Crystal & Space group & Case & Functional & Remark & Result \\
\hline
Hg4SSe2Te & Amm2 & - & r2SCAN & - & crystallographic density D$_{x}$ 7.725 g/cm3; mean nearest-neighbor separation 2.641 Å; lattice parameter along the a axis 4.394 Å; cell parameter along the b axis 8.806 Å; length of lattice vector c 12.45 Å; ⟨d$_{NN}$⟩ (Hg site, 4-fold coordination) 2.697 Å \\
TaMoReSe$_{6}$ & Cm, No. 8 & 2D form, N = 2 layers & PET-OMAD-S+D3(BJ) (machine-learned potential) & - & cleaving energy 0.9 J m-2 \\
amorphous TaAlO$_{x}$ (Ta:Al = 51:49) & - & - & r²SCAN+rVV10 & a learned potential made the glass & harmonic phonon specific heat at 500 K 0.467 kJ/(kg K); harmonic phonon specific heat at 600 K 0.488 kJ/(kg K) \\
HgZnSe2 & Cm & holes & HSE06 + spin-orbit coupling & - & absolute Seebeck coefficient S(T = 300 K) at doping level N = 1e+18 cm⁻³ 410 μV/K; absolute Seebeck coefficient S(T = 300 K) at doping level N = 1e+19 cm⁻³ 227 μV/K; absolute Seebeck coefficient S(T = 300 K) at doping level N = 1e+20 cm⁻³ 107 μV/K; absolute Seebeck coefficient S(T = 300 K) at doping level N = 1e+21 cm⁻³ 43 μV/K \\
high carnegieite (NaAlSiO$_{4}$) & - & - & r2SCAN & - & closest Si–O contact distance 1.60 Å; closest Al–O contact distance 1.72 Å; closest Na–O contact distance 2.29 Å \\
SrP2O6 & P21/c & - & r²SCAN shifted to the HSE06 gap & - & direct optical absorption onset E$_{onset}$ at 1 μm⁻¹ 8.10 eV; calculated absorption threshold measured from the band-gap energy 0.57 eV; direct optical absorption onset E$_{onset}$ at 10 μm⁻¹ 9.35 eV; α at 589 nm (direct transitions only) 0.00 per μm; ideal solar cell efficiency for a 0.5 μm thick absorber with direct absorption only 0.0 % \\
InVSbO$_{6}$ & C2/c, No. 15 & - & HSE06 & - & calculated E$_{gap}$ 2.7 eV \\
Nb10Ga6C & P-31m & - & r2SCAN & - & bulk modulus K 181 GPa \\
bixbyite In$_{2}$O$_{3}$ & - & $\mathrm{Ge_{In}}$–$\mathrm{Hf_{In}}$ complex & HSE06 & - & E$_{b}$ ($\mathrm{Ge_{In}}$[+] + $\mathrm{Hf_{In}}$[+] → ($\mathrm{Ge_{In}}$–$\mathrm{Hf_{In}}$)[2+], isolated defects minus complex) -0.30 eV \\
C3H3Cu3I3N3 & Pnma & - & r²SCAN+rVV10 & - & convex hull distance ΔE$_{hull}$ 157 meV per atom; cohesion energy 4.14 eV atom⁻¹; crystallographic density D$_{x}$ 4.19 g/cm3; ΔH$_{f}$ (incl. SOC) -0.052 eV atom⁻¹ \\
AlCrS$_{3}$ & Pnma, No. 62 & - & r2SCAN & - & elastic tensor component C$_{44}$ 22.8 GPa; elastic tensor component C$_{55}$ 34.8 GPa; elastic tensor component C$_{66}$ 23.0 GPa \\
TaNi2Te2Se & P21/m & - & r²SCAN+rVV10 & - & elastic tensor component C$_{46}$ 13.5 GPa \\
KBiIrO$_{6}$ & P312, No. 149 & - & r2SCAN & the magnetic order is undecided & net magnetic moment μ 0.0 μB/atom \\
RhSeF & P3m1, No. 156 & T = 600 K & r²SCAN+rVV10 & - & phonon frequency below which 50% of the heat is carried for a grain size of 100 nm 87 cm-1; phonon frequency below which 90% of the heat is carried for a grain size of 100 nm 139 cm-1 \\
Pb$_{2}$CdS$_{3}$ & Immm, No. 71 & - & HSE06 & - & calculated E$_{gap}$ 1.2 eV \\
VCrB$_{2}$ & Amm2, No. 38 & - & optB86b-vdW & - & atomic volume 9 Å³ per atom \\
ZrO$_{2}$ with a crystalline TaYN$_{2}$ metal gate, with 7 O/nm² at the interface & - & - & r2SCAN & a learned potential made the glass; this method failed its lab check & effective work function of the metal on the dielectric 3.730 eV \\
Cd$_{3}$ZnS$_{3}$Te & P3m1, No. 156 & - & PBEsol & - & E$_{f}$ -0.5 eV atom⁻¹ \\
CsRbLi$_{2}$Zn$_{2}$O$_{4}$ & C222, No. 21 & +1% uniaxial deformation along [001] & r²SCAN+D3(BJ)-ATM & - & E$_{strain}$ 0.532 meV per atom; longitudinal stress in uniaxial tension (+) or compression (−) 1.184 GPa \\
CoAl$_{2}$ & P$\bar{6}$2m, No. 189 & - & r2SCAN & - & bulk resistivity times mean free path along the axis where the product is largest 24.1 ×10⁻¹⁶ Ω m² \\
Sr2InHfO6 & P21/c & - & HSE06 & - & calculated E$_{gap}$ 0.0 eV \\
Hf$_{2}$FeIr$_{2}$CuGa$_{2}$ & P$\bar{4}$m2, No. 115 & - & r2SCAN & - & net magnetic moment μ 0.0 μB/atom \\
pyrite-type MgO$_{2}$ & - & uniaxial ε_[001] = +3%, ε$_{⊥}$ = 0 & PBEsol & without LO-TO splitting & highest phonon wavenumber at q = 0 (without LO–TO splitting) 889 cm-1 \\
Ti$_{6}$Sb$_{2}$N & P$\bar{3}$m1, No. 164 & - & r2SCAN & - & bulk resistivity times mean free path along the axis where the product is largest 17.4 ×10⁻¹⁶ Ω m²; transport spin polarization 2 % \\
PdTeO$_{4}$ & P2$_{1}$/c, No. 14 & - & r2SCAN & - & closest Te–O contact distance 1.88 Å; closest Pd–O contact distance 2.15 Å \\
Zr$_{3}$Ti$_{2}$Pt$_{3}$ & P6$_{3}$/mcm, No. 193 & - & r2SCAN & - & DOS at E$_{F}$ with SOC 0.71 per eV per atom; cohesive energy including spin-orbit coupling 6.16 eV atom⁻¹ \\
MgCu$_{4}$ZnAl$_{2}$ & P4/mmm, No. 123 & - & r2SCAN & - & g(E$_{F}$) 0.19 per eV per atom \\
Ca2Ga2GeO7 & P21 & holes & r²SCAN + spin-orbit coupling & The holes are so heavy that they may hop rather than move in bands, which the calculation assumes & absolute Seebeck coefficient S(T = 900 K) at doping level N = 1e+18 cm⁻³ 837 μV/K; absolute Seebeck coefficient S(T = 900 K) at doping level N = 1e+19 cm⁻³ 639 μV/K; absolute Seebeck coefficient S(T = 900 K) at doping level N = 1e+20 cm⁻³ 440 μV/K; absolute Seebeck coefficient S(T = 900 K) at doping level N = 1e+21 cm⁻³ 245 μV/K \\
Mn$_{2}$Ni$_{9}$As & P4/mmm, No. 123 & - & r2SCAN & - & reflectance at a wavelength of 450 nm 58 %; reflectance at a wavelength of 550 nm 61 %; reflectance at a wavelength of 633 nm 62 %; reflectance at a wavelength of 650 nm 62 % \\
Ba$_{3}$Pt$_{2}$Sb$_{3}$ & Cmcm, No. 63 & 121Sb Mössbauer spectroscopy & r²SCAN+rVV10 & - & mean isomer shift δ with respect to InSb 0.88 mm/s \\
BaMo$_{2}$O$_{3}$(PO$_{4}$)(P$_{2}$O$_{7}$) & Cc, No. 9 & - & r²SCAN+U & - & elastic tensor component C$_{11}$ 90.8 GPa; elastic tensor component C$_{12}$ 31.3 GPa; elastic tensor component C$_{13}$ 34.8 GPa; elastic tensor component C$_{22}$ 101 GPa; elastic tensor component C$_{23}$ 27.3 GPa; elastic tensor component C$_{33}$ 160 GPa \\
YNbB4 & Pbam & - & r2SCAN & - & atomic volume 11 Å³ per atom \\